Computed values

Formula	Symmetry	Functional	Result	measured
orthorhombic Na2KPO4	Pmn21, orthorhombic	r²SCAN+rVV10	calculated density 2.67 g/cc; energy above the lowest-energy combination of other phases 11 meV atom⁻¹; atomization energy per atom 4.67 eV atom⁻¹	-
TlV5S8	C2/m	GGA-PBEsol	calculated density 5.37 g/cc; total DOS at the Fermi energy 0.61 per eV per atom	TlV5S8 (C2): density 4.9 g/cm³ (measured density)
orthorhombic Ga2PtIr2Y	Cmmm, orthorhombic	r²SCAN	calculated density 13.00 g/cc; atomization energy per atom 5.77 eV atom⁻¹; total DOS at the Fermi energy 0.42 per eV per atom	-
LaPt2GeSi	P4/nmm	r²SCAN	calculated density 11.09 g/cc; energy above the lowest-energy combination of other phases -1 meV atom⁻¹; atomization energy per atom 5.89 eV atom⁻¹; total DOS at the Fermi energy 0.51 per eV per atom	-
cubic LiCsS	P213, cubic	r²SCAN	calculated density 3.52 g/cc; energy above the lowest-energy combination of other phases 35 meV atom⁻¹; atomization energy per atom 3.08 eV atom⁻¹	-
cubic PtPdMgLi	F-43m, cubic	r²SCAN	calculated density 9.70 g/cc; energy above the lowest-energy combination of other phases 15 meV atom⁻¹; atomization energy per atom 3.94 eV atom⁻¹; total DOS at the Fermi energy 0.19 per eV per atom	-
monoclinic Ba2GeP2	P21/c, monoclinic	r²SCAN+rVV10	calculated density 4.62 g/cc; energy above the lowest-energy combination of other phases -33 meV atom⁻¹; atomization energy per atom 4.19 eV atom⁻¹	-
ThGeN3	P21/c	r²SCAN	calculated density 8.89 g/cc; energy above the lowest-energy combination of other phases 163 meV atom⁻¹; atomization energy per atom 5.61 eV atom⁻¹	-
NaCrSiO4	P1	GGA-PBE	calculated density 3.54 g/cc; energy above the lowest-energy combination of other phases 73 meV atom⁻¹; atomization energy per atom 5.42 eV atom⁻¹	-
Sr3GeN	Pm-3m	r²SCAN	calculated density 4.25 g/cc; energy above the lowest-energy combination of other phases 53 meV atom⁻¹; atomization energy per atom 3.46 eV atom⁻¹; total DOS at the Fermi energy 0.79 per eV per atom	-
tetragonal Al2Lu5GdC2	P4/mmm, tetragonal	r²SCAN	calculated density 8.56 g/cc; energy above the lowest-energy combination of other phases 7 meV atom⁻¹; atomization energy per atom 5.35 eV atom⁻¹; total DOS at the Fermi energy 0.11 per eV per atom	-
orthorhombic Ga4CoRe	F222, orthorhombic	r²SCAN	calculated density 10.53 g/cc; atomization energy per atom 4.02 eV atom⁻¹	-
monoclinic MoV2Cl7	C2/m, monoclinic	r²SCAN+U+rVV10	calculated density 3.28 g/cc; energy above the lowest-energy combination of other phases 80 meV atom⁻¹	-
hexagonal PtCsO3	P63/mmc, hexagonal	vdW-DF3-opt2	calculated density 6.75 g/cc; energy above the lowest-energy combination of other phases -33 meV atom⁻¹; total DOS at the Fermi energy 0.48 per eV per atom	-
cubic LaLiSb	F-43m, cubic	r²SCAN	calculated density 5.72 g/cc; atomization energy per atom 3.56 eV atom⁻¹; total DOS at the Fermi energy 0.483 per eV per atom	-
tetragonal InGa2As2Sb	I-4m2, tetragonal	GGA-PBEsol	calculated density 5.499 g/cc; nearest-neighbor distance averaged over all atoms 2.540 angstrom; unit-cell parameter a 4.209 angstrom; lattice constant c 17.93 angstrom; ⟨d_NN⟩ (In site, 4-fold coordination) 2.627 angstrom	-